| compound | symmetry | case | theory | formation energy with Fermi level in mid gap [eV] |
|---|---|---|---|---|
| normal spinel TiMg2O4 | Fd-3m | O self-interstitial (O_i), under the most favorable growth conditions for the defect | r2SCAN with HSE06 band edges | 3.12 |
| BeZn3Se4 | I-42m | Li at the Zn position (Li_Zn), Wyckoff position 2a at (0, 0, 0), chemical potentials most favourable to the defect | r2SCAN with HSE06 band edges | -0.32 |